First-principles data

formula  symmetry  method  result
Zr$_{6}$CrBi$_{2}$  P-62m  r2SCAN  average net Bader charge per Zr atom 0.87 e; average net Bader charge per Cr atom -1.81 e; average net Bader charge per Bi atom -1.71 e
Pd$_{15}$Zn$_{4}$Sb  P4/mmm  r2SCAN  average net Bader charge per Pd atom -0.20 e; average net Bader charge per Zn atom 0.57 e; average net Bader charge per Sb atom 0.70 e
Cs$_{2}$RaP$_{2}$O$_{6}$  R-3m  r2SCAN  average net Bader charge per Cs atom 0.88 e; average net Bader charge per Ra atom 1.72 e; average net Bader charge per P atom 3.02 e; average net Bader charge per O atom -1.59 e
TiCoGe  P-62m  r2SCAN  average net Bader charge per Ti atom 1.39 e; average net Bader charge per Co atom -0.85 e; average net Bader charge per Ge atom -0.54 e
K$_2$RbSbBr$_8$  P$\bar{1}$  r²SCAN+rVV10  average net Bader charge per Rb atom 0.87 e; average net Bader charge per K atom 0.85 e; average net Bader charge per Sb atom 1.70 e; average net Bader charge per Br atom -0.53 e
C$_{12}$H$_{20}$AuF$_{6}$N$_{4}$Sb  P-1  r²SCAN+rVV10  average net Bader charge per N atom -0.82 e; average net Bader charge per H atom 0.07 e; average net Bader charge per Au atom 0.44 e; average net Bader charge per Sb atom 3.39 e; average net Bader charge per C atom 0.20 e; average net Bader charge per F atom -0.73 e
PbFePuO$_{6}$  P-31c  r²SCAN+U  average net Bader charge per Pb atom 1.57 e; average net Bader charge per Fe atom 1.91 e; average net Bader charge per Pu atom 2.74 e; average net Bader charge per O atom -1.04 e
LaTa$_{3}$O$_{9}$  C2/m  r2SCAN  average net Bader charge per La atom 2.20 e; average net Bader charge per Ta atom 3.08 e; average net Bader charge per O atom -1.27 e
Y$_{7}$Ta$_{3}$O$_{18}$  P-1  r2SCAN  average net Bader charge per Y atom 2.26 e; average net Bader charge per Ta atom 3.04 e; average net Bader charge per O atom -1.38 e
ordered Hg$_{0.8}$Cd$_{0.2}$S  P3m1  r²SCAN+rVV10  average net Bader charge per Hg atom 0.60 e; average net Bader charge per Cd atom 0.94 e; average net Bader charge per S atom -0.66 e
HfWSi  Pnma  r2SCAN  average net Bader charge per Hf atom 1.48 e; average net Bader charge per W atom -0.27 e; average net Bader charge per Si atom -1.21 e
Nb$_{3}$V$_{3}$Pt$_{2}$  R32  r2SCAN  average net Bader charge per Nb atom 0.71 e; average net Bader charge per V atom 0.76 e; average net Bader charge per Pt atom -2.20 e
C$_{12}$H$_{12}$Br$_{2}$CdN$_{2}$  C2/c  r²SCAN+rVV10  average net Bader charge per N atom -1.33 e; average net Bader charge per H atom 0.06 e; average net Bader charge per Cd atom 1.15 e; average net Bader charge per C atom 0.17 e; average net Bader charge per Br atom -0.63 e
Ti$_{4}$ZnAlN$_{2}$  P-6m2  r2SCAN  average net Bader charge per Ti atom 1.40 e; average net Bader charge per Zn atom -0.96 e; average net Bader charge per Al atom -0.84 e; average net Bader charge per N atom -1.90 e
Ba$_{3}$BiFe$_{2}$O$_{9}$  P-3m1  r²SCAN+U  average net Bader charge per Ba atom 1.59 e; average net Bader charge per Bi atom 2.52 e; average net Bader charge per Fe atom 1.94 e; average net Bader charge per O atom -1.24 e
PtFr$_2$Cl$_6$  Fm$\bar{3}$m  r²SCAN+rVV10  average net Bader charge per Fr atom 0.88 e; average net Bader charge per Pt atom 1.08 e; average net Bader charge per Cl atom -0.47 e
Pd$_{2}$Zn$_{5}$  P4/mbm  r2SCAN  average net Bader charge per Pd atom -0.60 e; average net Bader charge per Zn atom 0.24 e
CaAl$_{2}$S$_{4}$ (calcium thioaluminate)  Cccm  r2SCAN  average net Bader charge per Ca atom 1.59 e; average net Bader charge per Al atom 2.35 e; average net Bader charge per S atom -1.57 e
Cu2ZrGa  Fm-3m  r2SCAN  average net Bader charge per Cu atom -0.63 e; average net Bader charge per Zr atom 1.48 e; average net Bader charge per Ga atom -0.22 e
NASICON-type calcium zirconium phosphate  -  r2SCAN  average net Bader charge per Ca atom 1.71 e; average net Bader charge per Zr atom 2.82 e; average net Bader charge per P atom 3.92 e; average net Bader charge per O atom -1.52 e
CsLi$_{2}$ScI$_{6}$  R-3  r²SCAN+rVV10  average net Bader charge per Cs atom 0.85 e; average net Bader charge per Li atom 0.91 e; average net Bader charge per Sc atom 1.83 e; average net Bader charge per I atom -0.75 e
LaYMn$_{4}$Ge$_{4}$  P4/mmm  r2SCAN  average net Bader charge per La atom 1.49 e; average net Bader charge per Y atom 1.71 e; average net Bader charge per Mn atom 0.41 e; average net Bader charge per Ge atom -1.21 e
NiAsO$_{3}$  P1  r²SCAN+U  average net Bader charge per Ni atom 1.37 e; average net Bader charge per As atom 2.31 e; average net Bader charge per O atom -1.23 e
C34H32CoN6O6  P-1  r²SCAN+rVV10  average net Bader charge per N atom -1.05 e; average net Bader charge per H atom 0.15 e; average net Bader charge per Co atom 1.45 e; average net Bader charge per C atom 0.22 e; average net Bader charge per O atom -1.27 e